Calculations on AgGaSeS (space group I212121) with PBE yield a volume of the conventional unit cell of 381.3 Å³ and a number of atoms in the cell of 16.
With r2SCAN, we obtain for ordered K0.5Li0.5F (space group P4/nmm) a unit cell volume (8 atoms) of 105.0 Å³.
With r2SCAN+rVV10, we obtain for gamma-Li3PS4 a cell volume of 309.6 Å³ and a number of formula units Z of 2.
Calculations on RhPtNiGa (space group F-43m) with PBEsol yield a volume of the unit cell of 210.4 Å³ and a number of formula units Z of 4.
Calculations on LiInS2 (space group Cmmm) with PBEsol yield a unit-cell volume (Z = 4) of 378.1 Å³.
With PBE, we obtain for SmRhIn2 (space group Cmcm) a unit cell volume of 362.1 Å³ and a number of formula units Z of 4.
Calculations on Sn3Si (space group P-4m2) with LDA yield a volume of the conventional unit cell of 121.2 Å³, a number of formula units Z of 1 and a volume per atom of 30.30 Å³.
With PBEsol, we obtain for CaFe2P2 (space group I4/mmm) a unit-cell volume of 138.4 Å³ and a number of atoms in the cell of 10.
With MACE-MPA-0 (machine-learned potential), we obtain for B11 ZrAg (space group P4/nmm) (remark: doubtful: it relaxed to a cell whose proportions differ from the given one's by over 8%) a volume of the unit cell of 80.40 Å³ and a number of formula units Z of 2.
Calculations on AgMn2FeS4 (space group I-42m) with HSE06 yield a unit cell volume (Z = 2) of 347.7 Å³.
Calculations on La2Cu9Zn8 (space group R-3m) with r2SCAN yield a cell volume (hexagonal axes) of 853.9 Å³ and a number of atoms in the cell of 57.
Calculations on SiGe (space group C2/c) with LDA yield a volume of the unit cell of 300.7 Å³ and a number of formula units Z of 8.